formula, space group, method, unit-cell volume (48 atoms) [Å³]
BaMo₂O₅, C2/m, r²SCAN, 609.8